Computed values

rutile PbO2 / HSE06 with spin–orbit coupling / undoped Seebeck coefficient with scattering by density of states (300 K) -117 μV/K / undoped Seebeck coefficient with scattering by density of states (600 K) -84 μV/K / undoped Seebeck coefficient with scattering by density of states (900 K) -69 μV/K
pyrargyrite (Ag3SbS3) / HSE06 with spin–orbit coupling / undoped Seebeck coefficient with scattering by density of states (900 K) 547 μV/K
S3 Sb4 Se3 [P2_1/m] / HSE06 with spin–orbit coupling / undoped Seebeck coefficient with scattering by density of states (900 K) -785 μV/K
Al5 W1 [P6_322] / r2SCAN with spin–orbit coupling (remark: The undoped crystal's own electrons and holes change the coefficient by 10 μV/K or more up to 10²¹ per cm³ at 300 K, up to 10²¹ at 600 K and up to 10²¹ at 900 K, and the second set's often at heavier doping and lower temperature too. Those values, of which some even have their sign reversed, hang on the overlap, and on giving electrons and holes the same relaxation time. HSE06 gives these bands no gap) / undoped Seebeck coefficient with scattering by density of states (300 K) 7 μV/K / undoped Seebeck coefficient with scattering by density of states (600 K) 12 μV/K / undoped Seebeck coefficient with scattering by density of states (900 K) 16 μV/K
Ge1 Sb1 Te3 [R-3] / r2SCAN with spin–orbit coupling (remark: The undoped crystal's own electrons and holes change the coefficient by 10 μV/K or more up to 10¹⁸ per cm³ at 300 K, up to 10¹⁹ at 600 K and up to 10²⁰ at 900 K, and the second set's often at heavier doping and lower temperature too. Those values, of which some even have their sign reversed, hang on the gap, and on giving electrons and holes the same relaxation time. r2SCAN usually makes a gap too narrow. HSE06 gives these bands a gap of 0.34 eV) / undoped Seebeck coefficient with scattering by density of states (300 K) -363 μV/K / undoped Seebeck coefficient with scattering by density of states (600 K) -186 μV/K / undoped Seebeck coefficient with scattering by density of states (900 K) -133 μV/K
Be1 Mg1 P4 Si2 [I-4] / r2SCAN with spin–orbit coupling / undoped Seebeck coefficient with scattering by density of states (900 K) -823 μV/K
Cd2OSe [I-42d] / HSE06 with spin–orbit coupling / undoped Seebeck coefficient with scattering by density of states (600 K) -632 μV/K / undoped Seebeck coefficient with scattering by density of states (900 K) -396 μV/K
Sb1 Te1 [P-3m1] / HSE06 with spin–orbit coupling / undoped Seebeck coefficient with scattering by density of states (300 K) 11 μV/K / undoped Seebeck coefficient with scattering by density of states (600 K) -17 μV/K / undoped Seebeck coefficient with scattering by density of states (900 K) -11 μV/K
Cd1 Cu2 Se1 Sn1 Te3 [Cm] / HSE06 with spin–orbit coupling / undoped Seebeck coefficient with scattering by density of states (300 K) -675 μV/K / undoped Seebeck coefficient with scattering by density of states (600 K) -396 μV/K / undoped Seebeck coefficient with scattering by density of states (900 K) -282 μV/K
I1 In1 [Cmcm] / r2SCAN with spin–orbit coupling / undoped Seebeck coefficient with scattering by density of states (600 K) -302 μV/K / undoped Seebeck coefficient with scattering by density of states (900 K) -247 μV/K
Ga1 I1 Y1 [P-3m1] / r2SCAN with spin–orbit coupling (remark: The undoped crystal's own electrons and holes change the coefficient by 10 μV/K or more up to 10²¹ per cm³ at 300 K, up to 10²¹ at 600 K and up to 10²¹ at 900 K, and the second set's often at heavier doping and lower temperature too. Those values, of which some even have their sign reversed, hang on the overlap, and on giving electrons and holes the same relaxation time. r2SCAN can close a real gap. HSE06 gives these bands no gap) / undoped Seebeck coefficient with scattering by density of states (300 K) -54 μV/K / undoped Seebeck coefficient with scattering by density of states (600 K) -74 μV/K / undoped Seebeck coefficient with scattering by density of states (900 K) -83 μV/K
Sb2 Se3 [R-3c] / HSE06 with spin–orbit coupling / undoped Seebeck coefficient with scattering by density of states (300 K) 401 μV/K / undoped Seebeck coefficient with scattering by density of states (600 K) 245 μV/K / undoped Seebeck coefficient with scattering by density of states (900 K) 184 μV/K